Calculated properties

## NaTaO<sub>3</sub>/SrHfO<sub>3</sub> heterostructure on KTaO<sub>3</sub>(001)
a dielectric-dependent hybrid + SOC results
VBO (NaTaO<sub>3</sub> − SrHfO<sub>3</sub>): 0.242 eV
calculated band gap E<sub>g</sub> of NaTaO<sub>3</sub>: 4.06 eV
calculated band gap E<sub>g</sub> of SrHfO<sub>3</sub>: 6.31 eV

## CdZnTe<sub>2</sub>(001) with a TaSi<sub>2</sub> overlayer
r2SCAN meta-GGA results
specific interface energy γ<sub>i</sub>: 1.55 J m⁻²

## tetragonal perovskite O<sub>3</sub>SnSr, Sr-on-Sn antisite defect (Sr<sub>Sn</sub>), in the growth that favours it most
r2SCAN with HSE06 band edges results
remark: further charges may be stable
formation energy at the VBM for charge state 0: 5.46 eV
formation energy at the VBM for charge state -1: 5.62 eV
formation energy at the VBM for charge state -2: 7.18 eV

## γ-AgI
r2SCAN0 results
ΔE<sub>f</sub>: -0.46 eV/atom
experiment: formation enthalpy = -14.91 kcal/mol (zinc blende (γ))

## BiSbSe<sub>3</sub> (space group Pnma)
HSE06, with r2SCAN's spin-orbit correction results
calculated absorber energy bandgap (E<sub>g</sub>) in the photodiode: 0.90 eV

## ordered NaIn<sub>0.75</sub>Ga<sub>0.25</sub>S<sub>2</sub> (space group R-3m)
r2SCAN meta-GGA results
energy above the convex hull: 43 meV atom⁻¹
cohesive energy: 3.44 eV/atom
ρ<sub>calc</sub>: 3.88 g/cm³

## PdZn3 (space group I4/mmm)
r2SCAN meta-GGA results
optical dielectric constant (real part, 633 nm): -6.4
imaginary part of the relative permittivity at 633 nm: 9.7

## Cu<sub>2</sub>PtTiZn (space group P2<sub>1</sub>/m)
r2SCAN meta-GGA results
density of states at the Fermi level with spin-orbit coupling: 0.39 per eV per atom
E<sub>coh</sub> with spin-orbit coupling: 4.19 eV/atom

## La2MgFe2 (space group Cmmm)
r2SCAN meta-GGA results
optical dielectric constant (real part, 633 nm): -3.9
imaginary part of the relative permittivity at 633 nm: 18

## H<sub>4</sub>Na<sub>2</sub>Pt (space group I4/mmm)
HSE06 hybrid DFT results
calculated smallest direct gap: 3.23 eV

## BaMnO<sub>8</sub>P<sub>2</sub> (space group P-3), at 600 K
r2SCAN+U results
frequency ω at which the normalized cumulative κ<sub>L</sub> of 100 nm grains reaches 50%: 112 cm-1
frequency ω at which the normalized cumulative κ<sub>L</sub> of 100 nm grains reaches 90%: 442 cm-1

## GeNaS<sub>7</sub>Sm<sub>3</sub> (space group P6<sub>3</sub>)
r2SCAN meta-GGA results
CBM effective mass: 0.95 mₑ